formula  space group  case  method  remark  result
lithium nickel osmium oxide LiNi<sub>2</sub>OsO<sub>6</sub>  Pmn2<sub>1</sub>  -  r2SCAN  -  net spin moment 0.10 Bohr magnetons per atom
La<sub>6</sub>Si<sub>4</sub>I<sub>5</sub>  Amm2  -  r2SCAN+rVV10  -  crystallographic density D<sub>x</sub> 5.22 g/cc; cohesive energy 4.71 eV/atom; density of states at the Fermi level 0.30 per eV per atom
gold indium telluride AuInTe<sub>2</sub>  I-42d  -  r2SCAN+rVV10  -  heat of formation -0.24 eV/atom
Sr<sub>3</sub>Cu<sub>2</sub>Sc<sub>2</sub>O<sub>5</sub>S<sub>2</sub>  I4/mmm  -  r2SCAN  without LO-TO splitting  maximum zone-center phonon frequency (no LO-TO splitting) 745 cm⁻¹
LiSrN  P42/mmc  temperature: 300, bands: hse06, carriers: holes, doping: 19  strained cells' levels (r2SCAN, without spin-orbit coupling)  -  valence-band deformation potential 1.5 eV
mercury zinc sulfide HgZnS<sub>2</sub>  P3m1  2 GPa  LDA  -  directionally averaged hole effective mass (harmonic mean) 0.166 m₀
Pt-Hg compound Pt<sub>3</sub>Hg  P4/mmm  -  PBEsol  -  crystallographic density D<sub>x</sub> 20.30 g/cc; density of states at the Fermi level 1.27 per eV per atom
hcp Ag  P63/mmc  +1% uniaxial strain along [1-100]  revPBE  -  lowest optical phonon frequency at Γ (imaginary shown as negative) 64.88 cm⁻¹